According to AM05, TiNiCuAl (F-43m) has a unit cell volume of 204.2 Å³ and a number of atoms in the cell of 16.
According to DFT-r2SCAN, Mg₅CaSe₆ (C2/m) has a unit cell volume of 513.0 Å³ and a number of atoms in the cell of 24.
According to r2SCAN+rVV10, Ta₃NaS₆ (R32) has a unit cell volume (hexagonal axes) of 630.6 Å³, a number of formula units Z of 3 and a volume per atom of 21.02 Å³.
At the DFT-PBE level, NiH (F-43m) shows a unit cell volume of 56.32 Å³ and a number of atoms in the cell of 8.
According to DFT-r2SCAN, PbCaBa₂Se₄ (P2/m) has a unit cell volume (8 atoms) of 257.1 Å³.
According to DFT-r2SCAN, Ga₃ZnON₃ (R3m) has a unit cell volume (hexagonal axes, Z = 3) of 276.5 Å³ and a volume per atom of 11.52 Å³.
According to MACE-MPA-0 (machine-learned potential), Bi₂Ni₂TiMg (R3m) has a unit cell volume (hexagonal axes) of 353.9 Å³ and a number of formula units Z of 3.
According to DFT-PBE, B2 FeCo has a unit cell volume of 22.94 Å³ and a number of atoms in the cell of 2.
At the DFT-r2SCAN level, Sn₈Ti₃HfO₁₆ (C222) shows a unit cell volume of 887.0 Å³ and a number of formula units Z of 2.
At the PET-OMAD-S (machine-learned potential) level, AgCuAu2Sn2 (Cmme) shows a unit cell volume of 450.4 Å³ and a number of formula units Z of 4.
At the DFT-r2SCAN level, wurtzite-derived Zn₂PN₃ shows a unit cell volume (24 atoms) of 250.6 Å³.
At the DFT-HSE06 level, ScLuNa₂O₄ (P2/m) shows a unit cell volume of 99.60 Å³, a number of atoms in the cell of 8 and a volume per atom of 12.45 Å³.